- tetragonal Ta5Nb4Pt [P4/mmm]: r2SCAN real part of the dielectric function at 633 nm -8.1, imaginary dielectric function ε_2(633 nm) 18